{"compound": "Y-Pt-Au-Ga compound Y2Pt3AuGa4", "space_group": "P-4m2", "method": "r²SCAN", "⟨V_Bader⟩(Y) [Å³]": 15.9, "⟨V_Bader⟩(Pt) [Å³]": 25.3, "⟨V_Bader⟩(Au) [Å³]": 22.6, "⟨V_Bader⟩(Ga) [Å³]": 14.1}
{"compound": "CaZrSi2O7", "space_group": "C2", "system": "Li on Ca's site", "method": "r²SCAN with HSE06 band edges", "remark": "further charges may be stable", "no-phonon line energy for electron trapping by the defect in charge state 0 [eV]": 5.11, "relaxation energy for electron capture in charge state 0 [eV]": 1.51, "average phonon energy ⟨ħω⟩ for electron trapping at a defect of charge 0 [meV]": 73, "lower bound on the Huang–Rhys factor S for electron capture in charge state 0": 20.7, "classical electron capture barrier for charge state 0 [eV]": 2.14, "emission peak energy for radiative electron capture in charge state 0 [eV]": 3.60}
{"compound": "Ho3LiGe2O8F2", "space_group": "C2/c", "method": "r²SCAN", "elastic stiffness constant C11 [GPa]": 191, "elastic stiffness constant C12 [GPa]": 72.3, "elastic stiffness constant C13 [GPa]": 65.0, "elastic stiffness constant C22 [GPa]": 208, "elastic stiffness constant C23 [GPa]": 66.6, "elastic stiffness constant C33 [GPa]": 188}
{"compound": "europium ruthenium osmium phosphide (EuRuOsP2)", "space_group": "I-4m2", "method": "r²SCAN", "magnitude of e²qQ/h at the Ru site [MHz]": 63.8, "Ru NQR frequency ν_NQR (highest line) [MHz]": 19.1, "electric field gradient V_zz at P [×10²¹ V/m²]": 0.74}
{"compound": "Y2TiPt9", "space_group": "P4/mmm", "method": "r²SCAN", "real part of the dielectric function at 633 nm": 14, "imaginary relative permittivity (2nk) at 633 nm": 34}
{"compound": "titanium gold nitride (Ti3AuN2)", "space_group": "P63/mmc", "method": "r²SCAN-L", "computed bandgap [eV]": 0.00}
{"compound": "manganese niobium oxide (MnNb3O6)", "space_group": "C2/m", "method": "r²SCAN+U", "mean atoms-in-molecules (AIM) charge on Mn [e]": 1.57, "mean atoms-in-molecules (AIM) charge on Nb [e]": 2.06, "mean atoms-in-molecules (AIM) charge on O [e]": -1.29}
{"compound": "RhSF", "space_group": "P3m1", "system": "F on S's site", "method": "HSE", "remark": "further charges may be stable", "transition level (+/−) above E_v [eV]": 1.11, "transition level (+/−) below E_c [eV]": 0.93}